Simulation summary

At the DFT-r2SCAN level, Sc$_3$Ni (Immm, no. 71) shows a (ρλ)_max (worst transport axis) of 12.8 ×10⁻¹⁶ Ω m². At the DFT-HSE06 level, AlHSe (Pnnm, no. 58) shows a computed smallest direct band-gap energy E$_g$,dir of 4.12 eV and a computed band-gap energy (incl. SOC) of 4.04 eV. According to DFT-r2SCAN, Ti$_5$NbRh$_2$ (I4/mmm, no. 139) (remark: metallic, and in good metals electrons carry most of the heat) has a B/G of 2.62, a P-wave velocity V$_P$ of 5.85 km/s, a shear sound velocity of 2.94 km/s, a v$_m$ of 3.30 km/s, a θ$_D$ of 392 K and a minimum lattice thermal conductivity κ$_{min}$ of 1.0 W/m·K. According to WC, Ti2Ge (I4/mcm) (remark: doubtful: it includes the strain energy of another functional's geometry) has a formation energy of -0.62 eV atom⁻¹.